formula  space group  theory  result
HgBe3S2Se2  Pmm2  rSCAN  unit-cell volume (Z = 1) 146.1 Å³
CdNiF5  No. 15  r²SCAN+U  unit cell volume (28 atoms) 370.7 Å³
ordered HfTa3Si1.5Ge0.5  No. 5  PBEsol  unit cell volume 395.4 Å³; number of atoms in the cell 24; volume per atom 16.47 Å³
Ca5Al2Sb6  No. 55  HSE06  cell volume 762.3 Å³; number of formula units Z 2; volume per atom 29.32 Å³
KSc4GeS4  No. 166  r²SCAN  unit cell volume (hexagonal axes, Z = 3) 615.0 Å³; volume per atom 20.50 Å³
SrB2S4  P21/c  r²SCAN  unit cell volume (28 atoms) 532.0 Å³
TiSn2S6  C2/m  PET-OMAD-S+D3(BJ) (machine-learned potential)  cell volume (18 atoms) 356.5 Å³; volume per atom 19.81 Å³
Sr2AuN  No. 166  HSE06  unit-cell volume (hexagonal axes) 296.0 Å³; number of atoms in the cell 12
KBH4  No. 186  r²SCAN  cell volume V 332.4 Å³; number of formula units Z 4
Y2CdS4  No. 122  PBE  unit cell volume 691.3 Å³; number of atoms in the cell 28; volume per atom 24.69 Å³
CrRh5  No. 65  r²SCAN  volume of the conventional unit cell (12 atoms) 163.3 Å³; volume per atom 13.61 Å³
Al8P3As4Sb  Pm  PET-OMAD-S (machine-learned potential)  cell volume 361.8 Å³; number of formula units Z 1
BSeF  No. 38  r²SCAN+D4  cell volume V (Z = 2) 117.9 Å³
C40 VSi2  -  PBE  volume of the unit cell (Z = 3) 114.9 Å³
fcc Cu  -  EAM (force field)  conventional cell volume (4 atoms) 47.24 Å³
PdIn6  No. 123  PBEsol  volume of the conventional unit cell 168.1 Å³; number of formula units Z 1